First-principles data

Ga4SiO8 (C2/m, No. 12)
functional: r²SCAN
root-mean-square displacement of gallium atoms along a at 298 K: 0.064 angstrom
rms displacement u_rms of Ga along [010] at T = 298 K: 0.055 angstrom
u_rms,∥c(Ga, 298 K): 0.062 angstrom
root-mean-square displacement of silicon atoms along a at 298 K: 0.071 angstrom
rms displacement u_rms of Si along [010] at T = 298 K: 0.060 angstrom
u_rms,∥c(Si, 298 K): 0.065 angstrom